r2SCAN meta-GGA gives Y4ZnBi (space group F-43m) a magnetization M of 0.24 Bohr magnetons per atom.
r²SCAN with HSE06 band edges predicts that a N substitutional on O in triclinic Bi<sub>6</sub>Ti<sub>3</sub>TeO<sub>18</sub> (space group P1) (position 1a, x/a = 0.39, y/b = 0.36, z/c = 0.41) has an emission FWHM at 300 K for electron capture in charge state 0 of 0.65 eV.